Calculated properties

Formula; Space group; System; Theory; Formation energy with respect to competing phases (LDA) [meV atom⁻¹]
monoclinic Na2As7Te12; C2/m; compare: mixture; LDA against the same mixture relaxed again; 38
orthorhombic Hf3Co2Si3; Cmcm; compare: mixture; LDA against the same mixture relaxed again; 9
orthorhombic titanium diphosphide; Pnma; compare: mixture; LDA against the same mixture relaxed again; -115